First-principles data

With r2SCAN, we obtain for CaPt2Zn9 (I41/amd, No. 141) a free-carrier plasma energy without interband screening of 3.81 eV, a lowest principal unscreened plasma frequency of 3.72 eV, a first (lowest) plasmon energy of 12.51 eV, a −Re(ε)/Im(ε) at a wavelength of 633 nm of 0.69, an opaque-surface solar absorptance α_sol of 30 % and a luminous transmittance of a 10 nm thick film of 26 %.
With r²SCAN+SOC, we obtain for CB electrons in In2BP3O12 (P63/m, No. 176) a thermoelectric power at 900 K and a carrier density of 1e+18 cm⁻³ of -564 uV/K, a thermoelectric power at 900 K and a carrier density of 1e+19 cm⁻³ of -367 uV/K and a thermoelectric power at 900 K and a carrier density of 1e+20 cm⁻³ of -181 uV/K.
Calculations on Cu2GaBS4 (I-4, No. 82) with strained cells' levels (r²SCAN, without spin-orbit coupling) yield an electron DP constant of 4.8 eV.
Calculations on Y3RuO6 (R-3, No. 148) with Boltzmann equation in r²SCAN yield a relative coherence contribution to the lattice thermal conductivity at 300 K (BTE, r2SCAN) of 6.25 % and an average phonon broadening relative to mode frequency at 300 K from the BTE with the r2SCAN functional of 1.69 %.
Calculations on LiFe6Ge5 (R-3m, No. 166) with r2SCAN yield a worst-axis resistivity scaling figure of merit ρ0 × λ of 41.6 ×10⁻¹⁶ Ω m² and a spin polarization of the current of -18 %.
Calculations on NiSi2(001)/Si(001) interface with N substituted for Si (1.69×10¹⁴ per cm²) with HSE06 (remark: another sort of site lies lower; a nearly equal site gives another shift; this method puts another site lower; an idealized interface; the same calculation in r2SCAN failed its lab check) yield an electron barrier change due to interface doping, ΦBn(doped) − ΦBn(clean) of 0.05 eV.
Calculations on MgAl2S4 on SnSb2Te4 with HSE06 with r²SCAN's spin-orbit shift yield a calculated bandgap of the bottom layer of 0.585 eV and a calculated bandgap of the top layer of 3.02 eV.
Calculations on NiGe2 (C2/m, No. 12) (+3% uniaxial strain along [100]) with WC yield a mean density of states in a window of roughly ±0.2 eV centred on EF of 0.355 states/eV per atom.
With MACE-MPA-0 (machine-learned potential), we obtain for SiCN2 (Pmn21, No. 31) (+1% biaxial strain in the (001) plane) a volume of 9.6 A^3/atom.
With SevenNet-l3i5 (machine-learned potential), we obtain for Mn6NiAs2 (P-62m, No. 189) a lowest q = 0 optical phonon frequency ν_opt (minus sign if imaginary) of 89.81 cm^-1.
With r²SCAN+rVV10, we obtain for C12H8Br2N4Ni (Pnnm, No. 58) an EFG tensor eigenvalue Vzz for Ni of -6.41 ×10²¹ V/m², a Ni quadrupolar asymmetry parameter ηQ of 0.02, an absolute value of eQV_zz/h at the nickel nucleus of 25.1 MHz, a position of the highest-frequency peak in the nickel NQR spectrum of 12.6 MHz, an EFG tensor eigenvalue Vzz for Br of -19.5 ×10²¹ V/m² and a Br quadrupolar asymmetry parameter ηQ of 0.19.
Calculations on Ru5GaAl6 (Immm, No. 71) with r2SCAN yield a real part of the dielectric function at 633 nm of 2.2 and an imaginary part of the dielectric function at 633 nm of 22.
Calculations on TiCrGe (I4/mmm) with r2SCAN yield an ε″ (interband, 0.5 eV) of 40, an ε″ (interband, 0.75 eV) of 44, an ε″ (interband, 1 eV) of 35, an ε″ (interband, 1.25 eV) of 27, an ε″ (interband, 1.5 eV) of 25 and an ε″ (interband, 2 eV) of 21.
With r2SCAN, we obtain for NaLaO2 (R-3m, No. 166) a Wulff-averaged surface energy of 0.59 J m⁻², an area fraction of the dominant facet family in the Wulff shape of 48 %, a flatness of the Wulff construction of 1.62, a degree of elongation of the equilibrium particle shape of 1, an equilibrium morphology sphericity of 0.85 and a formation energy of a 5-nanometer particle of -2.734 eV per atom.
With r2SCAN, we obtain for GdTaO4 (P2/c, No. 13) a modulus of elasticity in shear of 74.4 GPa, a modulus of elasticity of 193 GPa, a Poisson's ratio of 0.30, a ρ_calc of 8.81 g cm⁻³, a modulus of hydrostatic compression of 154 GPa and a universal anisotropy index A^U of 0.28.
With r²SCAN+SOC, we obtain for CB electrons in orthorhombic LiMgN a thermoelectric power at 600 K and a carrier density of 1e+18 cm⁻³ of -574 uV/K, a thermoelectric power at 600 K and a carrier density of 1e+19 cm⁻³ of -377 uV/K, a thermoelectric power at 600 K and a carrier density of 1e+20 cm⁻³ of -191 uV/K and a thermoelectric power at 600 K and a carrier density of 1e+21 cm⁻³ of -59 uV/K.